formula; space group; theory; result
tetragonal PbBi₂Te₄; #119; SevenNet-0 (machine-learned potential); volume of the unit cell (14 atoms) 529.8 Å³
orthorhombic ThFe₂B₂; #70; r2SCAN; "volume of the unit cell (Z = 8) 508.8 Å³; volume per atom 12.72 Å³"
B2 CoAl; #221; LDA; volume of the unit cell (2 atoms) 21.82 Å³
orthorhombic Hf₆ScInN₂; #38; PET-OMAD-S (machine-learned potential); "volume of the unit cell 353.1 Å³; number of formula units Z 2"
trigonal CdHgSSe; #156; PBE; "volume of the unit cell 113.2 Å³; number of atoms in the cell 4; volume per atom 28.30 Å³"
orthorhombic Ca₆Zn₅Ga; #65; PBEsol; "volume of the unit cell (24 atoms) 565.5 Å³; volume per atom 23.56 Å³"
orthorhombic MgGeN₂; #29; r2SCAN; volume of the unit cell (Z = 8) 375.4 Å³
monoclinic K₃Sm₂ErTe₆; #12; r²SCAN+rVV10; "volume of the unit cell (24 atoms) 850.6 Å³; volume per atom 35.44 Å³"
Si3Al5; Cmmm; HSE06; "volume of the unit cell (16 atoms) 247.2 Å³; volume per atom 15.45 Å³"
cubic NaBaAs; #216; PBEsol+D3(BJ); volume of the unit cell (Z = 4) 388.3 Å³
triclinic K₂TeS₄; #1; r²SCAN+rVV10; "volume of the unit cell 214.1 Å³; number of atoms in the cell 7"
rhombohedral InGa₃Te₂Se₂; #160; rVV10; "volume of the unit cell (hexagonal axes) 713.4 Å³; number of formula units Z 3; volume per atom 29.73 Å³"
monoclinic Al₂O₃; #9; r2SCAN; "volume of the unit cell 252.8 Å³; number of formula units Z 4"
orthorhombic InTaSe₃; #62; r2SCAN; "volume of the unit cell 530.6 Å³; number of formula units Z 4"
orthorhombic Zr₂N₂BrI; #25; r²SCAN+D3(BJ); "volume of the unit cell (6 atoms) 137.3 Å³; volume per atom 22.88 Å³"
rock-salt NaCl; #225; PBEsol; volume of the unit cell (Z = 4) 176.5 Å³
trigonal Rh₃Pt₈Ge; #164; r2SCAN; volume of the unit cell (Z = 1) 178.4 Å³
V2MnFe; P4/mmm; PET-OMat-S (machine-learned potential); volume of the unit cell (4 atoms) 47.31 Å³
Au2CrF7; C2/m; r²SCAN+U; "volume of the unit cell 326.6 Å³; number of atoms in the cell 20"
orthorhombic PdPb₄; #68; EAM (force field); "volume of the unit cell 578.5 Å³; number of formula units Z 4"
MnSiN2; Cm; PBEsol; "volume of the unit cell 75.65 Å³; number of atoms in the cell 8"
TmSbO4; P21/c; r2SCAN; "volume of the unit cell 290.9 Å³; number of atoms in the cell 24"
tetragonal Bi₂O₂Se; #139; PBEsol; "volume of the unit cell 182.3 Å³; number of formula units Z 2; volume per atom 18.23 Å³"
V6CN5; P2/m; r2SCAN; volume of the unit cell (12 atoms) 104.5 Å³